When ZrSe$_{2}$ [P-3m1, no. 164] is calculated with LDA, the unit-cell volume (3 atoms) is 70.68 Å³ and the volume per atom is 23.56 Å³.

We ran r2SCAN on FeGa$_{4}$Al [I4/mcm, no. 140] and found that its unit cell volume (24 atoms) is 377.5 Å³.

We ran SevenNet-0 (machine-learned potential) on CaLaZn [Cm, no. 8] (remark: doubtful: it relaxed to a cell whose proportions differ from the given one's by over 8%) and found that its volume of the unit cell is 182.8 Å³, its number of formula units Z is 2 and its volume per atom is 30.46 Å³.

When ordered Mg$_{0.5}$Zn$_{0.5}$O [P3m1, no. 156] is calculated with WC, the unit cell volume (4 atoms) is 47.40 Å³.

We ran r²SCAN+U on NaMo3O8 [C2/m] and found that its unit cell volume (Z = 2) is 366.7 Å³.

When Au$_{6}$LiAg [Cmmm, no. 65] is calculated with r2SCAN, the unit cell volume is 271.9 Å³ and the number of atoms in the cell is 16.

We ran r2SCAN on CdBe$_{2}$Te$_{3}$ [Cc, no. 9] and found that its unit cell volume is 630.5 Å³, its number of atoms in the cell is 24 and its volume per atom is 26.27 Å³.

When CaZnSi$_{2}$O$_{6}$ clinopyroxene is calculated with PBE0, the cell volume (40 atoms) is 448.4 Å³.